crystal; space group; theory; volume of the unit cell [Å³]; number of atoms in the cell; volume per atom [Å³]
Cu2HgTe2; Pmmn; PBEsol; 213.4; 10; 21.34